Computed values

## a-Si₄₂.₈₆N₅₇.₁₄, C replacing N (C_N)
HSE06 hybrid DFT results
remark: this method missed its lab check in oxides; a learned potential made the glass
std. dev. over sites, vertical level vs. VBM, 0 → -1: 0.51 eV
std. dev. over sites, vertical level vs. VBM, -1 → 0: 0.28 eV

## BiSi2Se6 (space group C2)
r2SCAN+rVV10 results
density ρ: 4.75 g/cm^3
energy relative to competing phases: 39 meV atom⁻¹
cohesive energy Ec: 3.57 eV atom⁻¹

## monoclinic ScPdZn₁₁ (space group No. 12)
r2SCAN meta-GGA results
volume-normalised absorption cross-section of a small spherical particle in water over 400–700 nm: 13 μm²/μm³
volume-normalised absorption cross-section of a small spherical particle in water over 700–1350 nm: 4.0 μm²/μm³

## Sc6PtP2S3 (space group C2/m)
r2SCAN meta-GGA results
P-site Vzz: -0.24 ×10²¹ V/m²
P quadrupolar asymmetry parameter ηQ: 0.62

## monoclinic BaGa₄O₇ (space group No. 15)
r2SCAN meta-GGA results
max. polar LO freq.: 859 1/cm

## dolomite (calcium magnesium carbonate), native Ca interstitial (Caᵢ)
r2SCAN with HSE06 band edges results
remark: further charges may be stable
number of unpaired electrons in the +2 charge state: 0.00
number of unpaired electrons in the +1 charge state: 1
number of unpaired electrons in the 0 charge state: 0.00

## cubic PtCu₂ (space group No. 225)
r2SCAN+SOC results
theoretical band gap: 0.00 eV

## In8NP7 (space group P-4m2)
r2SCAN meta-GGA results
remark: without LO-TO splitting
maximum zone-center phonon frequency (no LO-TO splitting): 452 1/cm

## monoclinic TiSnS₄ (space group No. 10)
r2SCAN+rVV10 results
plasma energy: 0.49 eV
Fermi-surface rms average of vF: 1.87 ×10⁵ m/s
bulk resistivity × electron mean free path: 430 ×10⁻¹⁶ Ω m²
smallest intraband plasma frequency: 0.41 eV
maximum plasma energy ħω_p: 0.54 eV
product of resistivity and electron mean free path along the most favourable axis: 305 ×10⁻¹⁶ Ω m²

## LiNi3O4 (space group C2/m), start: r²SCAN+U
G0W0 from r2SCAN+U results
conduction-band-edge exchange splitting Δex (G₀W₀/r²SCAN+U): 1.45 eV
spin splitting ΔE_VBM (G₀W₀/r²SCAN+U): 0.47 eV

## monoclinic Zn₂Mn₂S₃Te (space group No. 6)
MACE-MPA-0 (machine-learned potential) results
softest optical mode frequency at q = 0 (negative if unstable): -58.53 1/cm

## tetragonal Na₂SrP₄O₁₂ (space group No. 125), at a temperature of 300 K
r2SCAN meta-GGA results
median group velocity of heat-carrying phonons: 2.8 km/s

## rhombohedral InAlO₃ (space group No. 160), +0.5% uniaxial deformation along [112̄0]
r2SCAN+rVV10 results
theoretical band gap: 2.87 eV

## orthorhombic AlAsTe (space group No. 29), at a temperature of 300 K
r2SCAN meta-GGA results
third-order anharmonic force in classically sampled thermal configurations as a percent of the harmonic force: 16
four-phonon percentage of the total scattering rate of heat-carrying phonons: 9
percent of lattice heat conduction due to interband phonon tunneling: 2

## cubic WMo₃ (space group No. 225), (111) facet
r2SCAN meta-GGA results
surface energy: 3.33 J/m^2

## tetragonal K₂CuBr₅ (space group No. 107)
r2SCAN + spin-orbit coupling results
valence-band spin splitting: 65 meV
conduction band spin-splitting energy: 0.00 meV

## orthorhombic SrAg₂Ta₂O₇ (space group No. 71)
r2SCAN meta-GGA results
energy above the convex hull: 56 meV atom⁻¹
cohesive energy Ec: 6.06 eV atom⁻¹
density ρ: 7.75 g/cm^3
formation energy E_f calculated with spin–orbit coupling (SOC): -2.449 eV atom⁻¹

## BaZr2F10 (space group C2/c), holes
HSE06 + spin-orbit coupling results
remark: The holes are so heavy that they may hop rather than move in bands, which the calculation assumes
S at carrier concentration 1e+18 cm⁻³ and T = 600 K: 835 μV K⁻¹
S at carrier concentration 1e+19 cm⁻³ and T = 600 K: 636 μV K⁻¹
S at carrier concentration 1e+20 cm⁻³ and T = 600 K: 438 μV K⁻¹
S at carrier concentration 1e+21 cm⁻³ and T = 600 K: 241 μV K⁻¹

## monoclinic Ba₂PdPt₂ (space group No. 15)
r2SCAN meta-GGA results
imaginary part of the interband dielectric function at 0.5 eV: 24
imaginary part of the interband dielectric function at 0.75 eV: 30
imaginary part of the interband dielectric function at 1 eV: 22
imaginary part of the interband dielectric function at 1.25 eV: 17
imaginary part of the interband dielectric function at 1.5 eV: 17
imaginary part of the interband dielectric function at 2 eV: 15

## orthorhombic CrIr₃ (space group No. 59), neutral vacant Ir site (Va_Ir) (site 2 of 2), 32-atom cell, Cr-rich growth conditions
r2SCAN+rVV10 results
energy of formation: 2.49 eV

## rhombohedral MgMnTe₂ (space group No. 160)
r2SCAN+rVV10 results
separation of the two highest valence bands in the VBM spin channel: 0.09 eV

## NaAlSe2 (space group C2/c)
r2SCAN meta-GGA results
me* (2° from c*): 0.28 mₑ
electron effective mass perpendicular to that direction: 0.23 mₑ

## YZn3N3 (space group P63/mmc), at 600 K
r2SCAN meta-GGA results
third-order anharmonic force in classically sampled thermal configurations as a percent of the harmonic force: 24
four-phonon percentage of the total scattering rate of heat-carrying phonons: 16
percent of lattice heat conduction due to interband phonon tunneling: 14

## TiNi2Cu (space group Pmmn)
r2SCAN meta-GGA results
bulk resistivity at room temperature: 14.0 μΩ·cm

## rhombohedral TlTaF₆ (space group No. 166)
r2SCAN meta-GGA results
formation energy from the elements: -3.20 eV atom⁻¹

## Ti8Sb (space group I4/mmm)
r2SCAN meta-GGA results
imaginary part of the interband dielectric function at 3 eV: 17
imaginary part of the interband dielectric function at 5 eV: 5.9

## monoclinic V₂CrAs₄ (space group No. 12)
r2SCAN meta-GGA results
average Bader volume per V atom: 10.4 Å³
average Bader volume per Cr atom: 10.5 Å³
average Bader volume per As atom: 22.6 Å³

## Ag2HfTe3 (space group C2/m)
r2SCAN+rVV10 results
electron effective mass mn* (density of states): 2.4 mₑ
300 K effective density of conduction-band states NC: 9.4e+19 cm^-3
CB1–CB2 separation: 0.22 eV
effective mass of holes: 0.54 mₑ
hole density-of-states effective mass: 1.3 mₑ
VB effective density of states at 300 K: 3.5e+19 cm^-3

## Dy2Tm3S6 (space group C2/m)
RPBE results
N adsorption energy (RPBE): 0.44 eV

## orthorhombic GeSeTe (space group No. 24)
optB86b-vdW results
hole effective mass (harmonic mean over directions): 0.328 mₑ
median optical excitation energy: 3.313 eV

## monoclinic XeC₂O₄F₂ (space group No. 12), under biaxial strain of -4.5% in the (100) plane, other dimensions fixed
rVV10 results
theoretical band gap: 2.98 eV

## trigonal In₂AlP₂As (space group No. 156), neutral Al-on-In antisite (Al_In) (site 3 of 4), simulation box of 48 atoms
r2SCAN meta-GGA results
theoretical widest DOS gap near the Fermi level EF: 1.145 eV
theoretical electronic gap between occupied and empty levels: 1.145 eV